DFT results

RuGa$_{2}$ (Fddd) by r2SCAN -> volume of the conventional unit cell 336.0 Å³, number of formula units Z 8
Ga2GeS (I-42d) by HSE06 -> cell volume V (Z = 4) 356.8 Å³
NaPbLaBr$_{6}$ (P3) by PBEsol -> conventional cell volume (9 atoms) 252.1 Å³
Hf3ZrS8 (R-3m) by r2SCAN+rVV10 -> unit-cell volume (hexagonal axes, 36 atoms) 828.7 Å³
CsNa$_{2}$AsSe$_{4}$ (I-42m) by PET-MAD-S 1.6+D3(BJ) (machine-learned potential) -> unit cell volume 498.4 Å³, number of atoms in the cell 16
Tm$_{2}$Ir$_{5}$B$_{4}$ (Fmmm) by r2SCAN -> unit cell volume (44 atoms) 595.8 Å³, volume per atom 13.54 Å³
SrO (P6$_{3}$/mmc) by PET-OMAD-S (machine-learned potential) -> cell volume V 66.16 Å³, number of formula units Z 2, volume per atom 16.54 Å³
AlSi$_{2}$TaO$_{8}$ (I-4m2) by LDA -> unit cell volume (Z = 2) 229.4 Å³
BaSr$_{3}$Zr$_{4}$O$_{12}$ (P-42m) by SevenNet-l3i5 (machine-learned potential) -> unit cell volume (20 atoms) 293.0 Å³
Mg$_{3}$ZnIn$_{2}$ (P4/mmm) by LDA -> volume of the unit cell (6 atoms) 123.7 Å³, volume per atom 20.61 Å³
InGa$_{3}$N$_{4}$ (P3m1) by rSCAN -> volume of the conventional unit cell 99.32 Å³, number of formula units Z 1, volume per atom 12.41 Å³
GaAlN$_{2}$ (R-3m) by PBEsol -> volume of the unit cell (hexagonal axes, 12 atoms) 106.2 Å³
Pt3NiAl4 (R3) by PBE -> volume of the unit cell (hexagonal axes) 344.5 Å³, number of atoms in the cell 24
Sc2VO5 (Cmc21) by r2SCAN+rVV10 -> volume of the conventional unit cell (Z = 4) 390.7 Å³
B2 MnPd (Pm-3m) by RPBE (remark: not the ground state) -> unit cell volume 31.41 Å³, number of atoms in the cell 2
Zr$_{5}$Se$_{8}$Te$_{2}$ (P3m1) by r2SCAN+rVV10 -> cell volume V 401.2 Å³, number of formula units Z 1, volume per atom 26.75 Å³
Nb3CoAl3Ge2 (P-62m) by MACE-MPA-0 (machine-learned potential) -> cell volume V 138.1 Å³, number of formula units Z 1
WC-type TaN by PBE -> volume of the unit cell 21.84 Å³, number of atoms in the cell 2, volume per atom 10.92 Å³
Hf$_{5}$TaW$_{2}$C$_{8}$ (P2/m) by r2SCAN -> cell volume (Z = 1) 186.6 Å³
K$_{4}$GeSiSe$_{6}$ (P1) by r2SCAN+rVV10 -> conventional cell volume 364.3 Å³, number of formula units Z 1, volume per atom 30.36 Å³
ScRhO$_{3}$ (P2$_{1}$/c) by r2SCAN -> cell volume V 418.0 Å³, number of formula units Z 8, volume per atom 10.45 Å³
Zr2SnN (P63/mmc) by r2SCAN -> volume of the unit cell (8 atoms) 138.4 Å³, volume per atom 17.30 Å³
Al$_{2}$In$_{2}$PAsSb$_{2}$ (Cm) by LDA -> conventional cell volume (16 atoms) 433.1 Å³
Ca$_{4}$IrRh$_{3}$Ag$_{2}$ (Cm) by r2SCAN+SOC -> volume of the conventional unit cell 423.0 Å³, number of formula units Z 2, volume per atom 21.15 Å³
GdSF (P4/nmm) by PBEsol -> cell volume V (6 atoms) 97.82 Å³
ScTaO$_{4}$ (I4$_{1}$/a) by PBEsol -> unit-cell volume (Z = 4) 256.8 Å³
LiNb3O8 (P21/c) by HSE06 -> unit cell volume 549.1 Å³, number of atoms in the cell 48
CuSnP (Cmcm) by r2SCAN+rVV10 -> unit cell volume 252.6 Å³, number of atoms in the cell 12
Pb2SnSTeSe (#63) by r2SCAN -> unit-cell volume 723.7 Å³, number of formula units Z 4
Ge3Sn3S4Se2 (P3m1) by PBEsol -> cell volume (Z = 1) 266.5 Å³, volume per atom 22.21 Å³
Cu$_{3}$Hg$_{3}$P$_{4}$ (P-43m) by PBEsol -> volume of the conventional unit cell 187.2 Å³, number of atoms in the cell 10
CoPdNi4 (C2/m) by SevenNet-l3i5 (machine-learned potential) -> unit cell volume (12 atoms) 140.0 Å³